Calculated properties

crystal & symmetry & case & theory & result \\
\hline
Cs$_{4}$Mg$_{2}$Cd$_{2}$Sb$_{3}$As & Fmm2 & at p = 1 GPa & r²SCAN & computed minimum vertical band gap 0.705 eV \\
MgAg$_{2}$SnTe$_{4}$ & I$\bar{4}$ & - & GLLB-SC & computed minimum vertical band gap 0.974 eV \\
AuCl$_{3}$ & P2$_{1}$/c & - & DD-PBE0 & computed minimum vertical band gap 3.464 eV \\
Ga$_{2}$TaAsO$_{8}$ & Cmmm & -3.6% (010) biaxial strain & HSE & computed minimum vertical band gap 3.684 eV; E$_{strain}$ 59.47 meV/atom; mean in-plane stress (negative in compression) -27.89 GPa \\